DFT results

Hf2Mn3Fe (R-3m), -1% uniaxial strain along [0001]
functional: r²SCAN
remark: doubtful
uniaxial stress (+ tensile, − compressive): -2.402 GPa